Simulation summary

DFT (r2SCAN) predicts that a Ge–P defect pair (GeSi–PSi) in beta-trisilicon tetranitride (remark: Ge_Si–P_Si(-3) has rearranged away from the named sites; some electrons of Ge_Si–P_Si(-3) may be the host's own) has a metastable E(2−/3−) - E_VBM of 4.07 eV. r²SCAN+U+rVV10 gives RbCaMnCl₅ (space group C2/c) an average QTAIM atomic volume of Rb of 28.8 Å³, an average QTAIM atomic volume of Ca of 13.1 Å³, an average QTAIM atomic volume of Mn of 14.3 Å³ and an average QTAIM atomic volume of Cl of 36.2 Å³. r²SCAN+U and HSE06 gives K₂FeF₅ (space group C2/m) an ω_LO,max of 574 cm^-1. rVV10 predicts that C5H8Te3 (space group C2/c) has a formation energy from the elements of 0.1 eV per atom. DFT (LDA) predicts that SnHfO₄ (space group Cc) has a CBM effective mass of 0.96 m₀. DFT (r2SCAN) predicts that Cu2Sb on Ge(001) has a specific interfacial energy of 0.56 J m⁻². DFT (r2SCAN) gives ruthenium(VI) oxide (space group P6₃22) a shear modulus G of 116 GPa, a Young modulus of 286 GPa, a Poisson's ratio of 0.23, a density ρ of 5.91 g/cm³, a bulk modulus B of 175 GPa and a universal anisotropy index (5G_V/G_R + K_V/K_R − 6) of 0.73. DFT (r2SCAN) predicts that V₅Mo₄Pd (space group P4/mmm) has a T_MFA of 212 K, a Weiss constant θ of 212 K and an energy width of the spin-wave spectrum of 214 meV.